Calculated properties

r2SCAN+U run on BaNiMo₂O₈ [R3̄] finished: formation energy = -2.1 eV per atom
r2SCAN+U+rVV10 run on Cu(H₃PO₄)₂(H₂PO₄)₂ [P1̄] finished: mean Bader charge (Cu) = 1.36 e, mean Bader charge (H) = 0.67 e, mean Bader charge (P) = 3.89 e, mean Bader charge (O) = -1.48 e
HISS run on Ti2VIr2CuGa2 [P-4m2] finished: volume = 14 Å³ per atom
r2SCAN+SOC run on TaPd₂ [I4/mmm], (001)-oriented surface, 8.4 Å thick finished: work function = 5.1 eV